Calculated properties

[r2SCAN meta-GGA] Nb5Al2C3 in R-3m: electric field gradient V_zz at Al = -4.12 ×10²¹ V/m², η of the EFG at Al = 0.00, Al quadrupolar coupling constant C_Q (absolute value) = 14.6 MHz, max. NQR freq. (Al) = 4.39 MHz
[r2SCAN meta-GGA] K2HgZnF6 in Fm-3m: electric field gradient V_zz at K = 0.00 ×10²¹ V/m², electric field gradient V_zz at Hg = 0.00 ×10²¹ V/m², electric field gradient V_zz at Zn = 0.00 ×10²¹ V/m², electric field gradient V_zz at F = 9.95 ×10²¹ V/m², η of the EFG at F = 0.00
[r2SCAN meta-GGA] La3CuAl3Sn2 in P-62m: electric field gradient V_zz at Sn = -20.0 ×10²¹ V/m², η of the EFG at Sn = 0.00
[r2SCAN meta-GGA] Y5Ru2Pt in I4/mcm: electric field gradient V_zz at Ru = -2.36 ×10²¹ V/m², Ru quadrupolar coupling constant C_Q (absolute value) = 26.2 MHz, max. NQR freq. (Ru) = 7.84 MHz
[r2SCAN meta-GGA] CaZn2(O2)(PO4)2 in C2/c: electric field gradient V_zz at Ca = 3.10 ×10²¹ V/m², η of the EFG at Ca = 0.81, Ca quadrupolar coupling constant C_Q (absolute value) = 3.06 MHz, max. NQR freq. (Ca) = 0.610 MHz, electric field gradient V_zz at Zn = -3.31 ×10²¹ V/m², η of the EFG at Zn = 0.60
[r2SCAN meta-GGA] CdCrPa2O8 in I-4: electric field gradient V_zz at Cd = 5.88 ×10²¹ V/m², η of the EFG at Cd = 0.00, electric field gradient V_zz at Cr = 3.94 ×10²¹ V/m², η of the EFG at Cr = 0.00, Cr quadrupolar coupling constant C_Q (absolute value) = 14.3 MHz, max. NQR freq. (Cr) = 7.15 MHz
[r2SCAN meta-GGA] GdBiO4 in P2_1/c: electric field gradient V_zz at Gd = 10.6 ×10²¹ V/m², η of the EFG at Gd = 0.65, Gd quadrupolar coupling constant C_Q (absolute value) = 327 MHz, max. NQR freq. (Gd) = 175 MHz, electric field gradient V_zz at Bi = 11.9 ×10²¹ V/m², η of the EFG at Bi = 0.45
[r2SCAN meta-GGA] Sc4CBi2N in P-3m1: electric field gradient V_zz at N = -0.08 ×10²¹ V/m², η of the EFG at N = 0.00, N quadrupolar coupling constant C_Q (absolute value) = 0.037 MHz, max. NQR freq. (N) = 0.028 MHz
[r2SCAN+rVV10] Cs4KCuO2S in P4/mmm: electric field gradient V_zz at Cs = -19.8 ×10²¹ V/m², η of the EFG at Cs = 0.33, Cs quadrupolar coupling constant C_Q (absolute value) = 1.64 MHz, max. NQR freq. (Cs) = 0.347 MHz, electric field gradient V_zz at K = -8.46 ×10²¹ V/m², η of the EFG at K = 0.00
[r2SCAN meta-GGA] Mg2Ag8Zn in Imm2: electric field gradient V_zz at Mg = -1.28 ×10²¹ V/m², η of the EFG at Mg = 0.79, Mg quadrupolar coupling constant C_Q (absolute value) = 6.14 MHz, max. NQR freq. (Mg) = 1.68 MHz, electric field gradient V_zz at Zn = -1.89 ×10²¹ V/m², η of the EFG at Zn = 0.82
[r2SCAN+rVV10] ZrS2 in I4/m: electric field gradient V_zz at Zr = 2.41 ×10²¹ V/m², η of the EFG at Zr = 0.42, Zr quadrupolar coupling constant C_Q (absolute value) = 10.3 MHz, max. NQR freq. (Zr) = 2.98 MHz
[r2SCAN meta-GGA] ZrFePd6 in P4/mmm: electric field gradient V_zz at Zr = -0.50 ×10²¹ V/m², η of the EFG at Zr = 0.00, Zr quadrupolar coupling constant C_Q (absolute value) = 2.14 MHz, max. NQR freq. (Zr) = 0.641 MHz, electric field gradient V_zz at Fe = 0.17 ×10²¹ V/m², η of the EFG at Fe = 0.00
[r2SCAN meta-GGA] ZrTaNb in Imma: electric field gradient V_zz at Zr = 1.56 ×10²¹ V/m², η of the EFG at Zr = 0.15, Zr quadrupolar coupling constant C_Q (absolute value) = 6.65 MHz, max. NQR freq. (Zr) = 1.99 MHz, electric field gradient V_zz at Ta = -13.5 ×10²¹ V/m², η of the EFG at Ta = 0.01
[r2SCAN meta-GGA] CaMg2Rh in Cmcm: electric field gradient V_zz at Ca = 3.26 ×10²¹ V/m², η of the EFG at Ca = 0.77, Ca quadrupolar coupling constant C_Q (absolute value) = 3.21 MHz, max. NQR freq. (Ca) = 0.645 MHz, electric field gradient V_zz at Mg = 1.28 ×10²¹ V/m², η of the EFG at Mg = 0.61
[r2SCAN meta-GGA] HfZr2IrAg2Al3 in Amm2: electric field gradient V_zz at Hf = -9.60 ×10²¹ V/m², Hf quadrupolar coupling constant C_Q (absolute value) = 782 MHz, max. NQR freq. (Hf) = 164 MHz, electric field gradient V_zz at Zr = -4.07 ×10²¹ V/m², η of the EFG at Zr = 0.07
[r2SCAN+rVV10] C9H11FN2O5 in P2_1: electric field gradient V_zz at F = 28.0 ×10²¹ V/m², η of the EFG at F = 0.00
[r2SCAN meta-GGA] Ba2Ni5Sn4 in C2/m: electric field gradient V_zz at Ba = -4.11 ×10²¹ V/m², η of the EFG at Ba = 0.58, Ba quadrupolar coupling constant C_Q (absolute value) = 23.5 MHz, max. NQR freq. (Ba) = 12.4 MHz
[r2SCAN+rVV10] CsAgPuSeS2 in P21/m: electric field gradient V_zz at Cs = 5.18 ×10²¹ V/m², η of the EFG at Cs = 0.94, Cs quadrupolar coupling constant C_Q (absolute value) = 0.430 MHz, max. NQR freq. (Cs) = 0.083 MHz, electric field gradient V_zz at Ag = -1.14 ×10²¹ V/m², η of the EFG at Ag = 0.24
[r2SCAN meta-GGA] Ir2ZnAl8 in C2/m: electric field gradient V_zz at Zn = 3.34 ×10²¹ V/m², η of the EFG at Zn = 0.26, Zn quadrupolar coupling constant C_Q (absolute value) = 9.87 MHz, max. NQR freq. (Zn) = 2.92 MHz
[r2SCAN meta-GGA] Tl2PbOsO6 in R-3: electric field gradient V_zz at Tl = 6.92 ×10²¹ V/m², η of the EFG at Tl = 0.00, η of the EFG at Pb = 0.00, electric field gradient V_zz at O = 2.47 ×10²¹ V/m², η of the EFG at O = 0.59
[r2SCAN meta-GGA] ScWMo in Imma: electric field gradient V_zz at Sc = 0.27 ×10²¹ V/m², η of the EFG at Sc = 0.98, Sc quadrupolar coupling constant C_Q (absolute value) = 1.44 MHz, max. NQR freq. (Sc) = 0.277 MHz, electric field gradient V_zz at W = -14.4 ×10²¹ V/m², η of the EFG at W = 0.10
[r2SCAN meta-GGA] CaSc2Ga9 in P4/mmm: electric field gradient V_zz at Ca = 1.01 ×10²¹ V/m², η of the EFG at Ca = 0.00, Ca quadrupolar coupling constant C_Q (absolute value) = 0.998 MHz, max. NQR freq. (Ca) = 0.214 MHz, electric field gradient V_zz at Sc = -0.68 ×10²¹ V/m², η of the EFG at Sc = 0.00
[r2SCAN+rVV10] IrTeI in P2_1/m: electric field gradient V_zz at Te = -19.1 ×10²¹ V/m², η of the EFG at Te = 0.29, electric field gradient V_zz at I = 14.7 ×10²¹ V/m², η of the EFG at I = 0.79, I quadrupolar coupling constant C_Q (absolute value) = 245 MHz, max. NQR freq. (I) = 67.1 MHz
[r2SCAN meta-GGA] CaNiRhAs2 in P4/nmm: electric field gradient V_zz at Ca = -0.13 ×10²¹ V/m², η of the EFG at Ca = 0.00, Ca quadrupolar coupling constant C_Q (absolute value) = 0.125 MHz, max. NQR freq. (Ca) = 0.027 MHz, electric field gradient V_zz at Ni = -0.64 ×10²¹ V/m², η of the EFG at Ni = 0.00